Simulation summary

formula  space group  functional  remark  result
monoclinic Li6Mg2Mn3O8  C2, No. 5  r2SCAN  -  unit cell volume 396.3 Å³; number of atoms in the cell 38
monoclinic S4Se2W3  Cm, No. 8  rev-vdW-DF2  -  unit cell volume (Z = 2) 339.5 Å³
orthorhombic NbO5Ta  Pmn21, No. 31  PET-MAD-S 1.6 (machine-learned potential)  -  unit cell volume (14 atoms) 194.5 Å³; volume per atom 13.89 Å³
orthorhombic Br5ClNa2V2  Amm2, No. 38  HISS  not the ground state  unit cell volume (20 atoms) 609.8 Å³; volume per atom 30.49 Å³
triclinic CdMg2S2Se4Zn3  P1, No. 1  PET-OMat-S (machine-learned potential)  -  unit cell volume 293.2 Å³; number of formula units Z 1
orthorhombic Co2NiPt  Amm2, No. 38  EAM (force field)  -  unit cell volume (16 atoms) 186.1 Å³
ScB2N3  P63/mmc  rev-vdW-DF2  -  unit cell volume 135.5 Å³; number of atoms in the cell 12
orthorhombic indium sulphide (In2S3)  Imm2, No. 44  LDA  -  unit cell volume 243.8 Å³; number of formula units Z 2